[LDA] Cd3MgS2Se2 [Pm]: formation enthalpy = -0.76 eV atom⁻¹